First-principles data

PBEsol predicts that orthorhombic Au<sub>2</sub>U (Cmmm) has an enthalpy of formation of -0.24 eV atom⁻¹.

r²SCAN predicts that monoclinic OsTiSrO<sub>6</sub> (C2) has an enthalpy of formation of -2.38 eV atom⁻¹.

r²SCAN+rVV10 gives tetragonal Be<sub>2</sub>Ge<sub>3</sub>As<sub>2</sub>Te (P-4m2) an enthalpy of formation of -0.22 eV atom⁻¹.

r²SCAN predicts that cubic ordered Hf<sub>0.5</sub>Ti<sub>0.5</sub>Zn<sub>2</sub> (F-43m) has an enthalpy of formation of -0.30 eV atom⁻¹.

r²SCAN predicts that tetragonal IrYGe (P4/nmm) has an enthalpy of formation of -0.93 eV atom⁻¹.

PBEsol gives orthorhombic AgYSrSe<sub>3</sub> (Cmcm) an enthalpy of formation of -1.53 eV atom⁻¹.

r²SCAN+rVV10 predicts that tetragonal Bi<sub>2</sub>Ca<sub>4</sub>Te (I-42d) has an enthalpy of formation of -1.32 eV atom⁻¹.

r²SCAN predicts that Ca2Pt3Ge4 (Cmce) has an enthalpy of formation of -0.72 eV atom⁻¹.

r²SCAN predicts that orthorhombic LuB<sub>3</sub> (Pmc2<sub>1</sub>) has an enthalpy of formation of -0.60 eV atom⁻¹.

LDA predicts that hexagonal Ir<sub>3</sub>Rh<sub>3</sub>V<sub>2</sub> (P-6m2) (remark: doubtful: it includes the strain energy of another functional's geometry) has an enthalpy of formation of -0.47 eV atom⁻¹.

r²SCAN+rVV10 gives Ba6Pd2I3Cl (C2/m) an enthalpy of formation of -1.38 eV atom⁻¹.

r²SCAN+U gives trigonal MnGeTeO<sub>6</sub> (P312) an enthalpy of formation of -1.67 eV atom⁻¹.

HSE06 gives Zn2In2O5 (R3m) an enthalpy of formation of -1.51 eV atom⁻¹.

r²SCANh predicts that orthorhombic TaLu<sub>3</sub>O<sub>7</sub> (C222<sub>1</sub>) has an enthalpy of formation of -3.69 eV atom⁻¹.

PET-OMat-S (machine-learned potential) predicts that trigonal selenium disulfide (P-3m1) (remark: doubtful: it includes the strain energy of another functional's geometry) has an enthalpy of formation of 0.32 eV atom⁻¹.

r²SCAN+rVV10 predicts that tetragonal LaBaO (P4/nmm) has an enthalpy of formation of -2.05 eV atom⁻¹.

r²SCAN+rVV10 gives monoclinic PtBr<sub>2</sub>Cl<sub>6</sub> (C2/c) an enthalpy of formation of -0.36 eV atom⁻¹.

r²SCAN predicts that Ti5GeSb2 (I4/mcm) has an enthalpy of formation of -0.66 eV atom⁻¹.

r²SCAN gives trigonal Co<sub>2</sub>CuSe<sub>3</sub> (P-3m1) an enthalpy of formation of -0.24 eV atom⁻¹.

r²SCAN predicts that BeP2N4 (R-3) has an enthalpy of formation of -0.85 eV atom⁻¹.

HSE06 gives rhombohedral Nb<sub>2</sub>Ca<sub>3</sub>O<sub>8</sub> (R-3m) an enthalpy of formation of -3.00 eV atom⁻¹.

rSCAN predicts that monoclinic Sc<sub>6</sub>C<sub>2</sub>N (C2/m) (remark: doubtful: it includes the strain energy of another functional's geometry) has an enthalpy of formation of -0.92 eV atom⁻¹.

r²SCAN+D4 gives monoclinic silver(I) carbonate (P2<sub>1</sub>/m) an enthalpy of formation of -0.89 eV atom⁻¹. In the lab, Ag2CO3 (P21/m) shows a formation enthalpy of -506.14 kJ/mol (298 K).

r²SCAN gives monoclinic RhAl<sub>3</sub>O<sub>6</sub> (Pc) an enthalpy of formation of -2.66 eV atom⁻¹.